Formula	Symmetry	Method	Result
orthorhombic MgLiN	Pnma, no. 62	DFT (r2SCAN)	cell volume 123.7 Å³; number of atoms in the cell 12
CaYIr2Al	C2	DFT (r2SCAN)	cell volume (Z = 2) 201.8 Å³
cubic CoLaGe	P213, no. 198	DFT-PBE	cell volume 251.6 Å³; number of formula units Z 4
cubic TcBaO3	Pm-3m, no. 221	DFT (r2SCAN)	cell volume (5 atoms) 65.60 Å³
monoclinic Al2Pt3Co	Cm, no. 8	DFT-PBEsol	cell volume 165.5 Å³; number of formula units Z 2; volume per atom 13.79 Å³
cubic Ba2NF	Fd-3m, no. 227	DFT (r2SCAN)	cell volume (Z = 16) 1464 Å³
hexagonal Zn2Cs2Cl3Br3	P-6m2, no. 187	PET-OMat-S (machine-learned potential)	cell volume (10 atoms) 321.1 Å³
tetragonal In2Cu2Rh4BC	I4/mmm, no. 139	DFT-PBEsol	cell volume (20 atoms) 263.7 Å³
Sc4S4TeSe	Imm2	MACE-MPA-0+D3(BJ) (machine-learned potential)	cell volume 611.7 Å³; number of atoms in the cell 20
Sr3In5	Cmcm	DFT (r2SCAN)	cell volume (32 atoms) 1003 Å³
zinc-blende GeSi	-	DFT (r2SCAN)	cell volume 170.5 Å³; number of formula units Z 4
monoclinic MgSnO4H2	Pm, no. 6	r²SCAN+rVV10	cell volume (Z = 1) 78.88 Å³
Ni2CuGa	P4/mmm	DFT (r2SCAN)	cell volume (Z = 1) 45.25 Å³
trigonal Pb2H3Br	P-3m1, no. 164	DFT (r2SCAN)	cell volume (6 atoms) 107.6 Å³
orthorhombic CdZnLa3	Cmcm, no. 63	hybrid DFT (HSE06)	cell volume (20 atoms) 624.0 Å³
bcc Ta	-	DFT (r2SCAN)	cell volume (2 atoms) 36.29 Å³